Simulation summary

r²SCAN gives Ba₃InCl₃F₆ in P6₃/m, hexagonal (at 300 K) a frequency below which heat is carried in 100 nm grains (50%) of 39 cm-1 and a frequency below which heat is carried in 100 nm grains (90%) of 110 cm-1.
r²SCAN gives CaLa₈Ir₄ in C2/m, monoclinic a shear modulus of 13.6 GPa, a Young's modulus of 36.0 GPa, a Poisson ratio of 0.33, a density of 6.97 g/cm³, a hydrostatic bulk modulus of 33.0 GPa and a universal anisotropy index of 0.69.
r²SCAN predicts that LaNpO₂S in P3m1, trigonal has an electron density of states mass of 0.80 m_e, an effective density of conduction states at 300 K of 1.8e+19 per cm³, a distance to the next conduction band of its spin of 0.17 eV, a distance to the conduction bottom of the other spin of 0.16 eV, a hole mass of 15 m_e and a hole density of states mass of 13 m_e.
r2SCAN with spin–orbit coupling gives holes in P₂TeSe₆ in R3, rhombohedral (remark: The undoped crystal's own electrons and holes change the coefficient by 10 μV/K or more up to 10¹⁸ per cm³ at 900 K, and the second set's often at heavier doping and lower temperature too. Those values hang on the gap, and on giving electrons and holes the same relaxation time. r2SCAN usually makes a gap too narrow. HSE06 gives these bands a gap of 1.58 eV) a highest power factor over relaxation time (300 K) of 16 ×10¹⁰ W/(m K² s), a highest power factor over relaxation time (600 K) of 31 ×10¹⁰ W/(m K² s) and a highest power factor over relaxation time (900 K) of 35 ×10¹⁰ W/(m K² s).
r²SCAN predicts that Nb2Ru2SbAs in Pm has an electron mass (along [101]) of 0.29 m_e, an electron mass (along [10−1]) of 0.34 m_e and an electron mass (along b) of 0.34 m_e.
r²SCAN gives RbGaAs₂O₇ in P1̄, triclinic a mean Bader basin volume (Rb) of 25.9 Å³, a mean Bader basin volume (Ga) of 6.8 Å³, a mean Bader basin volume (As) of 7.8 Å³ and a mean Bader basin volume (O) of 15.6 Å³.
r²SCAN predicts that a complex of hafnium at the aluminum position and oxygen at the nitrogen position in AlN has a binding energy (positive if they attract) (Hf_Al(+1) + O_N(+1) → Hf_Al–O_N(+2)) of -0.62 eV, a binding energy (positive if they attract) (Hf_Al(0) + O_N(+1) → Hf_Al–O_N(+1)) of 0.32 eV, a binding energy (positive if they attract) (Hf_Al(0) + O_N(0) → Hf_Al–O_N(0)) of 1.26 eV, a binding energy (positive if they attract) (Hf_Al(0) + O_N(-1) → Hf_Al–O_N(-1)) of 1.52 eV and a binding energy (positive if they attract) (Hf_Al(-1) + O_N(-1) → Hf_Al–O_N(-2)) of 1.67 eV.
r2SCAN+rVV10 shifted to the HSE06 gap predicts that C₆H₉NO₄ in P2₁2₁2₁, orthorhombic has a refractive index at 589 nm (along a) of 1.67, a refractive index at 589 nm (along b) of 1.62 and a refractive index at 589 nm (along c) of 1.61.
r²SCAN predicts that Gd3Ga5O12 in Ia-3d has a magnetic moment of 0.00 μB/atom.
r2SCAN+U predicts that LiIn2PuI6 in R3 has a magnetic moment of 0.50 μB/atom.
r²SCAN predicts that WMn4Al3 in P4/mmm has an interband ε2 (0.5 eV) of 21, an interband ε2 (0.75 eV) of 25, an interband ε2 (1 eV) of 26, an interband ε2 (1.25 eV) of 39, an interband ε2 (1.5 eV) of 33 and an interband ε2 (2 eV) of 24.
GGA-PBEsol predicts that ScBiAl2O6 in R3 has a computed band gap of 2.91 eV.
r²SCAN predicts that RbPuO(AsO₄) in C2/c, monoclinic has a magnetisation of 0.35 T.
r2SCAN+rVV10 gives Sm₄InSe₂ in Cmcm, orthorhombic (remark: 4f moments left out; the magnetic order is undecided) a magnetic moment of 0.12 μB/atom.
HSE predicts that Sr3Pb3SnS8 in R-3m has a computed band gap of 1.37 eV.
HSE gives BaCa₂CuSi₂O₈ in P3̄m1, trigonal a largest spin moment on one atom of 0.823 μB.